Computed values

MACE-MPA-0 (machine-learned potential) run on NiRhCo2 in R-3m, #166 finished: unit cell volume (hexagonal axes, Z = 3) = 145.4 Å³, volume per atom = 12.12 Å³
GFN1-xTB (tight binding) run on WMoS4 in P-6m2, #187 (remark: doubtful: it relaxed to a cell whose proportions differ from the given one's by over 8%) finished: cell volume = 103.8 Å³, number of formula units Z = 1